compound & symmetry & functional & result \\
\hline
CoNi$_6$Sb & P4/mmm, #123 & PET-OMat-S (machine-learned potential) & cell volume (Z = 1) 95.07 Å³; volume per atom 11.88 Å³ \\
Al$_2$As$_3$Ga$_2$Sb & Pmm2, #25 & DFT-LDA & cell volume (8 atoms) 189.6 Å³; volume per atom 23.71 Å³ \\
GaLa$_2$NiSi$_2$ & Imm2, #44 & PET-OMat-S (machine-learned potential) & cell volume 258.6 Å³; number of formula units Z 2 \\
Au$_3$Cu$_3$Sn$_2$ & Pm, #6 & GGA-PBE & cell volume (Z = 1) 139.7 Å³ \\